Calculated properties

r²SCAN run on tetragonal CsLiMnTe2 in #119 (remark: not the ground state) finished: conventional cell volume = 331.2 Å³, number of atoms in the cell = 10, volume per atom = 33.12 Å³
r2SCAN+rVV10 run on Na4(O2)(OH)2 in Cmce finished: conventional cell volume (40 atoms) = 504.0 Å³
r²SCAN run on Ca4Al6O12Te in I-43m finished: conventional cell volume (46 atoms) = 768.7 Å³
r²SCAN run on monoclinic Na3BiO4 in #12 finished: conventional cell volume = 204.0 Å³, number of atoms in the cell = 16
rSCAN run on B2 AlRu finished: conventional cell volume = 26.57 Å³, number of formula units Z = 1
MACE-MPA-0 (machine-learned potential) run on monoclinic lanthanum manganite in #12 (remark: not the ground state) finished: conventional cell volume = 253.0 Å³, number of atoms in the cell = 20, volume per atom = 12.65 Å³
PBEsol+D3(BJ) run on MgCdSe2 in P3m1 finished: conventional cell volume = 104.9 Å³, number of atoms in the cell = 4
PBE run on monoclinic Li2Pd2PtSN8 in #12 finished: conventional cell volume (28 atoms) = 306.3 Å³, volume per atom = 10.94 Å³
r2SCAN+rVV10 run on orthorhombic CaNiPt2Al2 in #65 finished: conventional cell volume = 197.3 Å³, number of formula units Z = 2
r²SCAN run on rhombohedral Ba2SrCu3As3 in #155 finished: conventional cell volume (hexagonal axes) = 653.9 Å³, number of atoms in the cell = 27, volume per atom = 24.22 Å³
HSE06+D3 run on LaHTeSe in Pm finished: conventional cell volume = 216.2 Å³, number of formula units Z = 2
PBEsol run on orthorhombic Sr3Cu2Si3 in #38 finished: conventional cell volume (Z = 2) = 398.7 Å³